Within HISS, AsCa2Cu2Sb [P-6m2, hexagonal] is found to have a unit cell volume of 131.4 Å³ and a number of formula units Z of 1. Sr2HfZrO6 [P4/mmm] was studied in PBE, where its volume of the unit cell equals 143.6 Å³ and its number of formula units Z equals 1. K2Cd2O3 [P21/c] was studied in MACE-MPA-0 (machine-learned potential), where its conventional cell volume (Z = 2) equals 269.6 Å³. NaCdBi [F-43m] was studied in SOGGA, where its conventional cell volume equals 346.9 Å³ and its number of atoms in the cell equals 12. Within r2SCAN+SOC, BaRh3Pb2 [P6/mmm] is found to have a volume of the unit cell of 133.1 Å³ and a number of atoms in the cell of 6. Within r2SCAN+rVV10, Ag2BaBi2Li2 [R-3m, rhombohedral] is found to have a cell volume V (hexagonal axes, Z = 3) of 531.9 Å³. Within r2SCAN, PuNi3-type Ir3Y is found to have a unit cell volume (hexagonal axes) of 631.8 Å³ and a number of atoms in the cell of 36. Within PBEsol, FeGaIrPt [F-43m, cubic] is found to have a volume of the unit cell of 220.1 Å³ and a number of formula units Z of 4.